First-principles data

Q: What does r2SCAN+DMFT at 600 K give for LuV2O6 (space group P-1, triclinic)?
A: The magnetic ions' share of the states at the poorer edge of the gap by DMFT, taken as 0 if there is no gap or a wide band sets it is 35 %.

Task: estimate the r2SCAN+DMFT at 600 K with a fixed double counting result for MnFe6Ge6 (space group P6/mmm, hexagonal).
Answer: magnetic ions' share of the states at the poorer edge of the gap by DMFT, taken as 0 if there is no gap or a wide band sets it 0.00 % and mean lasting moment of the Mn atoms by DMFT 3.61 μB

Q: What does PBEsol+DMFT at 600 K with a fixed double counting give for Cr2IrO6 (space group P4_2/mnm, tetragonal) (double counting: fixed, bands: pbesol, kelvin: 600)?
A: The magnetic ions' share of the states at the poorer edge of the gap by DMFT, taken as 0 if there is no gap or a wide band sets it is 0.00 %.

Task: estimate the r2SCAN+DMFT at 600 K result for LiV2Mo4N8 (space group Cmcm, orthorhombic) (double counting: following, bands: r2scan, kelvin: 600).
Answer: magnetic ions' share of the states at the poorer edge of the gap by DMFT, taken as 0 if there is no gap or a wide band sets it 0.00 %